Simulation summary

[r2SCAN] Ir-In-Pb compound Ir2InPb (P4/mmm): DOS near EF (about ±0.2 eV) = 0.335 states/eV per atom, avg. Fermi velocity vF = 7.663 10⁵ m/s
[BEEF-vdW] ordered Sr0.5Ca0.5Cd (Amm2): DOS near EF (about ±0.2 eV) = 0.936 states/eV per atom, avg. Fermi velocity vF = 3.952 10⁵ m/s
[MS1] MnCo2Ga3 (P4/mmm): DOS near EF (about ±0.2 eV) = 0.385 states/eV per atom, degree of spin polarisation around EF = -11.03 %, highest spin moment of any atom = 2.641 μB
[AM05] Fe6PtPd (Fm-3m): DOS near EF (about ±0.2 eV) = 1.064 states/eV per atom, degree of spin polarisation around EF = -61.98 %, highest spin moment of any atom = 2.624 μB
[LDA] gold bismuth antimonide AuBi2Sb (R-3m), (10-10) surface, 5.0 Å film: DOS near EF (about ±0.2 eV) = 0.305 states/eV per atom
[BEEF-vdW] strontium aluminum zinc silicide SrAlZn2Si2 (P-3m1): DOS near EF (about ±0.2 eV) = 0.307 states/eV per atom
[PBEsol] Fe-Al-Pb compound Fe3Al2Pb (P-3m1): DOS near EF (about ±0.2 eV) = 1.042 states/eV per atom, degree of spin polarisation around EF = -56.61 %, Voigt–Reuss–Hill shear modulus = 82.90 GPa, Young's modulus E in the Hill approximation = 214.4 GPa, single-crystal elastic constant C11 = 302.2 GPa, single-crystal elastic constant C12 = 115.8 GPa
[HSE06] V-Mo compound V3Mo (Fm-3m): DOS near EF (about ±0.2 eV) = 1.132 states/eV per atom, avg. Fermi velocity vF = 5.212 10⁵ m/s
[LDA] indium bismuth oxide InBiO2 (R-3m): DOS near EF (about ±0.2 eV) = 0.153 states/eV per atom, avg. Fermi velocity vF = 12.13 10⁵ m/s
[WC+SOC] GeTe2 (P4_2/mnm): DOS near EF (about ±0.2 eV) = 0.872 states/eV per atom
[AM05] Cu-Sn compound Cu5Sn (Cmmm), on the lattice of Ni5Sn: DOS near EF (about ±0.2 eV) = 0.271 states/eV per atom
[LDA+SOC] ordered Hf0.5Ti0.5As0.5Sb0.5 (P6_3mc): DOS near EF (about ±0.2 eV) = 0.711 states/eV per atom
[mTASK] Cd2HgSSe2 (P-3m1): DOS near EF (about ±0.2 eV) = 0.214 states/eV per atom
[HISS] niobium molybdenum carbide NbMo2C2 (R-3m): DOS near EF (about ±0.2 eV) = 0.379 states/eV per atom
[HSE06] ScHf2N2 (Immm): DOS near EF (about ±0.2 eV) = 0.373 states/eV per atom
[OFR2] Ta2MoSe4Te2 (P3m1): DOS near EF (about ±0.2 eV) = 0.682 states/eV per atom
[r2SCAN] palladium platinum germanide PdPtGe (F-43m): DOS near EF (about ±0.2 eV) = 0.480 states/eV per atom, avg. Fermi velocity vF = 6.246 10⁵ m/s
[PBEsol] Fe-Cu-Al compound Fe4CuAl5 (P4/mmm): DOS near EF (about ±0.2 eV) = 0.900 states/eV per atom, degree of spin polarisation around EF = -51.24 %, highest spin moment of any atom = 0.782 μB, MAE (positive for easy axis) = 0.009 meV per atom, magnetocrystalline anisotropy energy density (positive for an easy axis) = 0.129 MJ/m³, orbital moment of the most magnetic element = 0.031 μB
[r2SCAN] Ru-Pt-Al compound Ru3PtAl4 (R-3m), +1.5% biaxial strain in the (0001) plane, other dimensions held (remark: doubtful: the average over energy may be far from the value at the Fermi level itself, and can even change the other way): DOS near EF (about ±0.2 eV) = 0.314 states/eV per atom
[AM05] ordered PtTeSe0.5S0.5 (Pm): DOS near EF (about ±0.2 eV) = 0.326 states/eV per atom
[WC] niobium boride NbB3 (R-3m): DOS near EF (about ±0.2 eV) = 0.416 states/eV per atom
[HSE06] Nb-W compound NbW (Cmmm), (010) surface, 4.5 Å film: DOS near EF (about ±0.2 eV) = 0.783 states/eV per atom
[WC] Zr-Mo compound Zr4Mo3 (I4/mmm): DOS near EF (about ±0.2 eV) = 1.362 states/eV per atom
[r2SCAN] MnP-type RhSb: DOS near EF (about ±0.2 eV) = 0.384 states/eV per atom